Computed values

Calculations on RbPO₂F₂ (Pnma) with r2SCAN meta-GGA yield a phonon entropy at 50 K of 36.0 J/(mol K), a phonon entropy at 100 K of 78.0 J/(mol K), a phonon entropy at 200 K of 135.0 J/(mol K), a phonon entropy at 298 K of 175.2 J/(mol K), a phonon entropy at 600 K of 261.0 J/(mol K) and a phonon entropy at 1000 K of 331.8 J/(mol K).
Calculations on MnInCr4S8 (F-43m) with r2SCAN meta-GGA yield a phonon entropy at 50 K of 24 J/(mol K), a phonon entropy at 100 K of 94 J/(mol K), a phonon entropy at 200 K of 248 J/(mol K), a phonon entropy at 298 K of 365 J/(mol K), a phonon entropy at 600 K of 595 J/(mol K) and a phonon entropy at 1000 K of 770 J/(mol K).
Calculations on AgAlSi₃O₈ (P1̄) with r2SCAN meta-GGA yield a phonon entropy at 50 K of 27 J/(mol K), a phonon entropy at 100 K of 72 J/(mol K), a phonon entropy at 200 K of 156 J/(mol K), a phonon entropy at 298 K of 229 J/(mol K), a phonon entropy at 600 K of 400 J/(mol K) and a phonon entropy at 1000 K of 550 J/(mol K).
Calculations on Cu₂GaAlSe₂S₂ (C2) with r2SCAN meta-GGA yield a phonon entropy at 50 K of 28.8 J/(mol K), a phonon entropy at 100 K of 84.8 J/(mol K), a phonon entropy at 200 K of 181.6 J/(mol K), a phonon entropy at 298 K of 250.4 J/(mol K), a phonon entropy at 600 K of 383.2 J/(mol K) and a phonon entropy at 1000 K of 483.2 J/(mol K).
Calculations on SnGe₂Se₃ (P3m1) with r2SCAN+rVV10 yield a phonon entropy at 50 K of 40.2 J/(mol K), a phonon entropy at 100 K of 108.6 J/(mol K), a phonon entropy at 200 K of 200.4 J/(mol K), a phonon entropy at 298 K of 258.0 J/(mol K), a phonon entropy at 600 K of 361.2 J/(mol K) and a phonon entropy at 1000 K of 437.4 J/(mol K).
With r2SCAN meta-GGA, we obtain for ruthenium antimonide (RuSb) (Pnma) a phonon entropy at 50 K of 7.4 J/(mol K), a phonon entropy at 100 K of 24.4 J/(mol K), a phonon entropy at 200 K of 52.2 J/(mol K), a phonon entropy at 298 K of 70.8 J/(mol K), a phonon entropy at 600 K of 104.8 J/(mol K) and a phonon entropy at 1000 K of 130.0 J/(mol K).
Calculations on silver aluminum telluride (AgAlTe₂) (Pmn2₁) with r2SCAN+rVV10 yield a phonon entropy at 50 K of 38.4 J/(mol K), a phonon entropy at 100 K of 78.8 J/(mol K), a phonon entropy at 200 K of 135.2 J/(mol K), a phonon entropy at 298 K of 172.0 J/(mol K), a phonon entropy at 600 K of 239.6 J/(mol K) and a phonon entropy at 1000 K of 290.0 J/(mol K).
Calculations on Cu₂FeAsO₆ (P1) with r2SCAN+U yield a phonon entropy at 50 K of 7 J/(mol K), a phonon entropy at 100 K of 37 J/(mol K), a phonon entropy at 200 K of 112 J/(mol K), a phonon entropy at 298 K of 180 J/(mol K), a phonon entropy at 600 K of 330 J/(mol K) and a phonon entropy at 1000 K of 451 J/(mol K).